According to PET-MAD-S 1.6+D3(BJ) (machine-learned potential), Bi₂OS₂ (space group P4/nmm, #129) (biaxially strained by +3% in the (001) plane, cell otherwise fixed) has an energy relative to the unstrained cell of 23.46 meV/atom and a mean in-plane stress, positive in tension of 5.408 GPa.
At the r2SCAN+U+rVV10 level, Cs2MnSnBr6 (space group Fm-3m) shows a sizes of spin moments (with spin-orbit coupling, Mn) of 4.51 μB.
According to HSE06, NaPbFeO₄ (space group Pmc2₁, #26) has a theoretical least direct gap of 2.04 eV and a theoretical band gap with spin-orbit coupling of 2.05 eV.
At the r²SCAN level, BaSrCuGe₂Si (space group Fmmm, #69) shows a bulk modulus of 58 GPa.